Simulation summary

Y₂Au₄AlSi₃ [P4̄m2, No. 115] by r²SCAN -> Vzz(Y) 3.39 ×10²¹ V/m², asymmetry parameter η of the Y EFG tensor 0.59, Vzz(Al) -2.10 ×10²¹ V/m², asymmetry parameter η of the Al EFG tensor 0.00, unsigned quadrupole coupling constant (QCC) of Al 7.46 MHz, Al NQR frequency ν_NQR (highest line) 2.24 MHz
Au₄Zn [I4/m, No. 87] by r²SCAN -> Vzz(Zn) -0.62 ×10²¹ V/m², asymmetry parameter η of the Zn EFG tensor 0.00, unsigned quadrupole coupling constant (QCC) of Zn 1.82 MHz, Zn NQR frequency ν_NQR (highest line) 0.546 MHz